First-principles data

Calculations on ScMn$_{3}$Ge$_{2}$ (space group P6$_{3}$/mmc, hexagonal) with r²SCAN yield a zz component of the Sc electric-field-gradient tensor in its principal axis system of -1.19 ×10²¹ V/m², a quadrupole asymmetry parameter for scandium of 0.00, a magnitude of e²qQ/h at the Sc site of 6.34 MHz, a maximum scandium nuclear quadrupole resonance (NQR) frequency of 1.36 MHz, a zz component of the Ge electric-field-gradient tensor in its principal axis system of 6.77 ×10²¹ V/m² and a quadrupole asymmetry parameter for germanium of 0.00.
With r²SCAN, we obtain for Sc$_{2}$Rh$_{3}$In (space group P4/mmm, tetragonal) a zz component of the Sc electric-field-gradient tensor in its principal axis system of 0.85 ×10²¹ V/m², a quadrupole asymmetry parameter for scandium of 0.00, a magnitude of e²qQ/h at the Sc site of 4.53 MHz, a maximum scandium nuclear quadrupole resonance (NQR) frequency of 0.970 MHz, a zz component of the In electric-field-gradient tensor in its principal axis system of -3.95 ×10²¹ V/m² and a quadrupole asymmetry parameter for indium of 0.00.
Calculations on La$_{3}$PtCu (space group C2/m, monoclinic) with r²SCAN yield a zz component of the Cu electric-field-gradient tensor in its principal axis system of 5.01 ×10²¹ V/m², a quadrupole asymmetry parameter for copper of 0.70, a magnitude of e²qQ/h at the Cu site of 26.6 MHz and a maximum copper nuclear quadrupole resonance (NQR) frequency of 14.4 MHz.
With r²SCAN, we obtain for Sr$_{3}$CaGe$_{2}$ (space group Ibam, orthorhombic) a zz component of the Ca electric-field-gradient tensor in its principal axis system of -0.70 ×10²¹ V/m², a quadrupole asymmetry parameter for calcium of 0.41, a magnitude of e²qQ/h at the Ca site of 0.686 MHz, a maximum calcium nuclear quadrupole resonance (NQR) frequency of 0.144 MHz, a zz component of the Ge electric-field-gradient tensor in its principal axis system of -1.46 ×10²¹ V/m² and a quadrupole asymmetry parameter for germanium of 0.31.
Calculations on RbAg$_{2}$VO$_{4}$ (space group I-42m, tetragonal) with r²SCAN yield a zz component of the V electric-field-gradient tensor in its principal axis system of -1.05 ×10²¹ V/m², a quadrupole asymmetry parameter for vanadium of 0.00, a magnitude of e²qQ/h at the V site of 1.32 MHz, a maximum vanadium nuclear quadrupole resonance (NQR) frequency of 0.282 MHz, a zz component of the O electric-field-gradient tensor in its principal axis system of -3.49 ×10²¹ V/m² and a quadrupole asymmetry parameter for oxygen of 0.53.
Calculations on BaHgPaCl$_{6}$ (space group P-31c, trigonal) with r²SCAN+rVV10 yield a zz component of the Ba electric-field-gradient tensor in its principal axis system of 5.39 ×10²¹ V/m², a quadrupole asymmetry parameter for barium of 0.00, a magnitude of e²qQ/h at the Ba site of 30.7 MHz, a maximum barium nuclear quadrupole resonance (NQR) frequency of 15.4 MHz, a zz component of the Cl electric-field-gradient tensor in its principal axis system of 2.87 ×10²¹ V/m² and a quadrupole asymmetry parameter for chlorine of 0.52.
With r²SCAN, we obtain for Hf$_{2}$Ir$_{2}$Al (space group Immm, orthorhombic) a zz component of the Al electric-field-gradient tensor in its principal axis system of 5.40 ×10²¹ V/m² and a quadrupole asymmetry parameter for aluminum of 0.67.
Calculations on Cs$_{2}$CaH$_{2}$F$_{2}$ (space group I4/mmm, tetragonal) with r²SCAN yield a zz component of the F electric-field-gradient tensor in its principal axis system of 1.13 ×10²¹ V/m² and a quadrupole asymmetry parameter for fluorine of 0.17.
Calculations on Ba$_{8}$In$_{2}$Sn (space group C2/m, monoclinic) with r²SCAN yield a zz component of the In electric-field-gradient tensor in its principal axis system of -8.04 ×10²¹ V/m², a quadrupole asymmetry parameter for indium of 0.60, a magnitude of e²qQ/h at the In site of 150 MHz, a maximum indium nuclear quadrupole resonance (NQR) frequency of 24.3 MHz, a zz component of the Sn electric-field-gradient tensor in its principal axis system of -8.01 ×10²¹ V/m² and a quadrupole asymmetry parameter for tin of 0.67.
With r²SCAN, we obtain for La$_{2}$FeC$_{2}$ (space group C2/m, monoclinic) a zz component of the Fe electric-field-gradient tensor in its principal axis system of -8.68 ×10²¹ V/m² and a quadrupole asymmetry parameter for iron of 0.91.
Calculations on Sr3Zn2In3 (space group Cmcm) with r²SCAN yield a zz component of the Zn electric-field-gradient tensor in its principal axis system of 3.33 ×10²¹ V/m², a quadrupole asymmetry parameter for zinc of 0.03, a magnitude of e²qQ/h at the Zn site of 9.82 MHz and a maximum zinc nuclear quadrupole resonance (NQR) frequency of 2.95 MHz.
Calculations on BaAgAl (space group C2/m, monoclinic) with r²SCAN yield a zz component of the Ba electric-field-gradient tensor in its principal axis system of 8.22 ×10²¹ V/m², a quadrupole asymmetry parameter for barium of 0.57, a magnitude of e²qQ/h at the Ba site of 46.9 MHz, a maximum barium nuclear quadrupole resonance (NQR) frequency of 24.7 MHz, a zz component of the Ag electric-field-gradient tensor in its principal axis system of 11.8 ×10²¹ V/m² and a quadrupole asymmetry parameter for silver of 0.61.
With r²SCAN, we obtain for Sc$_{3}$Mn$_{3}$Al$_{7}$Si$_{5}$ (space group P6$_{3}$/mmc, hexagonal) a zz component of the Sc electric-field-gradient tensor in its principal axis system of -0.37 ×10²¹ V/m², a quadrupole asymmetry parameter for scandium of 0.34, a magnitude of e²qQ/h at the Sc site of 1.99 MHz, a maximum scandium nuclear quadrupole resonance (NQR) frequency of 0.421 MHz, a zz component of the Mn electric-field-gradient tensor in its principal axis system of -3.64 ×10²¹ V/m² and a quadrupole asymmetry parameter for manganese of 0.58.
With r²SCAN, we obtain for ScZr2In (space group P4/mmm) a zz component of the Sc electric-field-gradient tensor in its principal axis system of -1.22 ×10²¹ V/m², a quadrupole asymmetry parameter for scandium of 0.00, a magnitude of e²qQ/h at the Sc site of 6.51 MHz, a maximum scandium nuclear quadrupole resonance (NQR) frequency of 1.40 MHz, a zz component of the Zr electric-field-gradient tensor in its principal axis system of -0.94 ×10²¹ V/m² and a quadrupole asymmetry parameter for zirconium of 0.81.
With r²SCAN, we obtain for TiPd$_{4}$Sn (space group C2/m, monoclinic) a zz component of the Ti electric-field-gradient tensor in its principal axis system of 2.00 ×10²¹ V/m², a quadrupole asymmetry parameter for titanium of 0.66, a magnitude of e²qQ/h at the Ti site of 11.9 MHz, a maximum titanium nuclear quadrupole resonance (NQR) frequency of 2.44 MHz, a zz component of the Sn electric-field-gradient tensor in its principal axis system of -8.21 ×10²¹ V/m² and a quadrupole asymmetry parameter for tin of 0.54.
Calculations on FrEuMo$_{2}$O$_{8}$ (space group P-3m1, trigonal) with r²SCAN+U yield a zz component of the Fr electric-field-gradient tensor in its principal axis system of -8.49 ×10²¹ V/m², a quadrupole asymmetry parameter for francium of 0.15, a zz component of the Mo electric-field-gradient tensor in its principal axis system of 1.08 ×10²¹ V/m², a quadrupole asymmetry parameter for molybdenum of 0.15, a magnitude of e²qQ/h at the Mo site of 0.576 MHz and a maximum molybdenum nuclear quadrupole resonance (NQR) frequency of 0.172 MHz.